rock-salt GaP (space group Fm-3m) was studied in GFN1-xTB (tight binding), where its cell volume V (Z = 4) equals 149.2 Å³. tetragonal zirconium vanadium antimonide (ZrVSb) (space group P4/nmm) was studied in r²SCAN, where its cell volume V equals 116.0 Å³, its number of formula units Z equals 2 and its volume per atom equals 19.33 Å³. Within r²SCAN, RaMg2As2 (space group P-3m1) is found to have a cell volume V (Z = 1) of 140.8 Å³. tetragonal barium titanium lead oxide (Ba$_{2}$TiPbO$_{6}$) (space group P4/mmm) was studied in WC, where its cell volume V equals 142.6 Å³ and its number of atoms in the cell equals 10. rhombohedral lutetium sulfide (Lu$_{4}$S) (space group R-3m) was studied in HSEsol, where its cell volume V (hexagonal axes) equals 390.8 Å³ and its number of atoms in the cell equals 15. Within r²SCAN-L, cubic Ta$_{2}$WAl intermetallic (space group Fm-3m) is found to have a cell volume V (16 atoms) of 269.9 Å³. Sr2PtO2 (space group I4/mmm) was studied in HSE, where its cell volume V equals 172.0 Å³ and its number of formula units Z equals 2. LaYAl4 (space group F-43m) was studied in rev-vdW-DF2, where its cell volume V (Z = 4) equals 516.1 Å³.